First-principles data

| crystal | symmetry | functional | result |
|---|---|---|---|
| cubic F6RhYb | Fm-3m | r2SCAN | net magnetisation 1.00 μB per formula unit |
| Heusler MnCo2Si | Fm-3m | LDA | net magnetic moment 5.00 μB per formula unit |